DFT results

At the r2SCAN+rVV10 with HSE06 band edges level, Ti2AlN(0001) (P6_3/mmc)/BaCO3(100) (Pnma) (remark: this method failed a lab check: a barrier's change between two metals on one substrate) shows a φBn of 2.05 eV and a φBp of 4.22 eV.

According to r2SCAN with HSE06 band edges, an Y5Si3 contact to Si(111), with segregated Al (remark: this method failed its lab check) has a φBn of 0.34 eV and a φBp of 0.78 eV.

At the r2SCAN+rVV10 with HSE06 band edges level, YCu5(10-10) (P6/mmm)/CaCO3(10-14) (R-3c) (remark: this method failed a lab check: a barrier's change between two metals on one substrate) shows a φBn of 2.70 eV and a φBp of 4.43 eV.

According to r2SCAN+rVV10 with HSE06 band edges, Fm-3m Ag(110) on I41/amd ThCl4(101) (remark: this method failed a lab check: a barrier's change between two metals on one substrate) has a φBn of 0.789 eV and a φBp of 4.29 eV.